crystal; symmetry; method; result
Ag2 Cd2 La1 P4 Sc1; P3m1, no. 156; HSE06 hybrid DFT; "unit-cell volume 418.3 Å³; number of atoms in the cell 20; volume per atom 20.91 Å³"
MnZr2Se4 (manganese zirconium selenide); C2/m, no. 12; r2SCAN meta-GGA; "unit-cell volume 312.2 Å³; number of formula units Z 2"
LiAuBr2; R-3m; r2SCAN+D4; "unit-cell volume (hexagonal axes) 307.8 Å³; number of formula units Z 3"
IrPd intermetallic; P-3m1, no. 164; DFT (PBE); "unit-cell volume 89.09 Å³; number of atoms in the cell 6; volume per atom 14.85 Å³"